Crystal	Space group	Theory	Remark	Result
cubic gold (Au)	Im-3m, cubic	PBEsol	-	cell volume V (2 atoms) 34.66 Å³
tetragonal CGe2Si5	I-42m, tetragonal	PET-OMat-S+D3(BJ) (machine-learned potential)	-	unit cell volume 279.6 Å³; number of formula units Z 2
monoclinic Li2MnSnS4	Pc, monoclinic	r2SCAN	-	cell volume 353.9 Å³; number of atoms in the cell 16
orthorhombic Zr3Co3GaSi2	Pnma, orthorhombic	r2SCAN	-	unit-cell volume 547.2 Å³; number of atoms in the cell 36; volume per atom 15.20 Å³
tetragonal LiBiOSe	P4/nmm, tetragonal	AM05+SOC	-	conventional cell volume 140.6 Å³; number of atoms in the cell 8
orthorhombic Cu2CdGeS2Te2	Fmm2, orthorhombic	PBEsol	-	volume of the unit cell (Z = 4) 749.7 Å³; volume per atom 23.43 Å³
orthorhombic Fr2CdTe2	Ibam, orthorhombic	r2SCAN+rVV10	-	conventional cell volume 931.2 Å³; number of formula units Z 4
orthorhombic Ti5VIr6	Immm, orthorhombic	r2SCAN	-	unit-cell volume (24 atoms) 353.8 Å³
TbPt4In	F-43m	r2SCAN	-	unit cell volume 437.0 Å³; number of formula units Z 4
trigonal Pb2Zn2S3Te	P3m1, trigonal	PET-OMat-S (machine-learned potential)	-	unit-cell volume 232.1 Å³; number of atoms in the cell 8
orthorhombic Na2HgGeO4	Pmm2, orthorhombic	SevenNet-0+D3(BJ) (machine-learned potential)	-	unit cell volume 96.30 Å³; number of atoms in the cell 8
monoclinic Pd5Sn7	C2, monoclinic	r2SCAN	-	unit cell volume 512.6 Å³; number of atoms in the cell 24
monoclinic BaYAlTiO6	Pc, monoclinic	r2SCAN	-	volume of the unit cell 229.4 Å³; number of formula units Z 2
trigonal CdZnTe2	P3m1, trigonal	Stillinger-Weber (force field)	-	cell volume 124.1 Å³; number of atoms in the cell 4
Ti3W2Si3	P63/mcm	PBE	-	volume of the conventional unit cell 244.1 Å³; number of formula units Z 2
tetragonal RbCuAlF6	P4mm, tetragonal	r2SCAN	-	volume of the conventional unit cell (9 atoms) 125.3 Å³
orthorhombic Sc3SbO7	C2221, orthorhombic	PBEsol	-	volume of the unit cell 502.0 Å³; number of atoms in the cell 44; volume per atom 11.41 Å³
monoclinic NiZrSe2	P21/m, monoclinic	r2SCAN	-	cell volume V 157.7 Å³; number of atoms in the cell 8; volume per atom 19.71 Å³
monoclinic MnBiS2	C2/m, monoclinic	r2SCAN	doubtful	cell volume (8 atoms) 179.0 Å³
Cd4S3Se	Cm	Stillinger-Weber (force field)	-	unit cell volume 408.4 Å³; number of formula units Z 2
orthorhombic Au3TaSe4	Ima2, orthorhombic	PET-OMat-S (machine-learned potential)	-	cell volume 817.5 Å³; number of formula units Z 4
chalcopyrite cadmium silicon diarsenide	-	PBEsol	-	cell volume 378.5 Å³; number of formula units Z 4
Mo3CoB3	Cmcm	r2SCAN	-	unit cell volume 285.0 Å³; number of formula units Z 4; volume per atom 10.18 Å³
tetragonal YNi12	I4/mmm, tetragonal	PBE	-	unit cell volume (Z = 2) 316.9 Å³